We ran r²SCAN on the (010) surface of Cs3NaPb4 (Cmcm) (ending in Cs over 2 Pb, from the bulk band edges) and found that its surface EA is 1.5 eV.
When the (1 1 0) surface plane of Cu2BeSnSe4 (I-4) (terminated by half a plane of Se over CuBe, from the bulk band edges) is calculated with r²SCAN, the surface EA is 5.1 eV.
When the (1 0 0) surface plane of CaBiCuS3 (P2_1/m) (terminated by Cu over S, from the bulk band edges) is calculated with r²SCAN, the surface EA is 3.2 eV.
We ran r²SCAN+U on the (1 0 0) surface plane of FeTiTaO6 (P4_2nm) (terminated by 3 O over FeTiTa, from the bulk band edges) and found that its surface EA is 5.6 eV.
When a (100) film of Cs3Rb2I5 (about 8 Å thick ({211} on the underlying cubic axes), with Tl for the outermost Cs) is calculated with HSE06, the EA is 3.0 eV.
We ran r²SCAN on the (1 1 0) surface plane of galena (PbS) (Fm-3m) (t_film = 8.3 Å) and found that its surface EA is 3.1 eV. In experiments on PbS (Fm-3m), the surface electron affinity is 4.6 eV (300 K).
When the (11-20) surface plane of Na3LuCl6 (R-3) (t_film = 14.0 Å) is calculated with PBEsol, the surface EA is 2.5 eV.
When the (0 1 1) surface plane of C20H26MnN4O12S2 (P-1) (terminated by H over H2O and 2 O, from the bulk band edges) is calculated with r²SCAN+rVV10, the surface EA is 4.1 eV.
We ran WC on the (0 1 0) surface plane of double perovskite MgLa2ZrO6 (t_film = 5.8 Å) and found that its surface EA is 1.4 eV.
We ran HSE06 on the (0 0 1) surface plane of CaB2O4(I) (terminated by O over B, from the bulk band edges) and found that its surface EA is 0.2 eV.
We ran HSE06 on the (11-20) surface plane of HCoOCl (P6_3mc) (t_film = 4.9 Å) and found that its surface EA is 4.3 eV.
When the (100) surface of CaMo2O4 (Fd-3m) (ending in half a plane of Mo over 2 O, from the bulk band edges) is calculated with r²SCAN+U, the surface EA is 1.1 eV.
When the (1 0 -1) surface plane of C13H11CdCl2NO5 (P2_1) (terminated by H over H (out of HCl), CN, H (out of C2H), C2H2 (out of C2H3), 3 C, H, H (out of C2H3), 2 C (out of C2H), Cl (out of HCl) and Cl, from the bulk band edges) is calculated with r²SCAN+rVV10, the surface EA is 1.6 eV.
We ran BEEF-vdW on the (001) surface of KNaRu2O6 (C2/c) (13.7 Å film) (remark: not the ground state) and found that its surface EA is 4.6 eV.
When the (001) surface of Sr3Fe2O5Cl2 (I4/mmm) (ending in Cl over Sr, from the bulk band edges) is calculated with r²SCAN+U, the surface EA is 3.4 eV.
When the (001) surface of Cd2SnGeP4 (I-4) (ending in half a plane of P over CdGe, from the bulk band edges) is calculated with r²SCAN, the surface EA is 4.5 eV.
When the (010) surface of Ni3(BO3)2 (Pnnm) (ending in O over half a plane of B, 2 O and 3 Ni, from the bulk band edges) is calculated with HSE06, the surface EA is 4.1 eV.
We ran HISS on the (1 0 0) surface plane of WTiO4 (P2_12_12) (t_film = 4.6 Å) (remark: doubtful: this k-mesh is coarse for a metal) and found that its surface EA is 4.7 eV.
When the (010) surface of In3Al2As4Sb (Imm2) (8.5 Å film) is calculated with r²SCAN+D3(BJ), the surface EA is 3.9 eV.
We ran HSE06 on the neutral Si vacancy (V_Si) in a sheet of AlPSiS (48-site supercell) (remark: doubtful) and found that its EA is 5.6 eV.
When the (001) surface of Sr2CoF6 (P21/c) (ending in F over Sr2F2, from the bulk band edges) is calculated with HSE06, the surface EA is 2.1 eV.
We ran HSE06 on the (1 1 0) surface plane of CuNbO3 (C2/m) (terminated by O over O and NbO, from the bulk band edges) and found that its surface EA is 4.8 eV.
We ran HSE06 on the (1 0 0) surface plane of C10H8CdClN3O2 (P-1) (terminated by half a plane of H over H, from the bulk band edges) and found that its surface EA is 2.2 eV.
We ran HSE06 on the (110) surface of Ag2InGaTe2Se2 (C2) (ending in Ag over Te, from the bulk band edges) and found that its surface EA is 4.4 eV.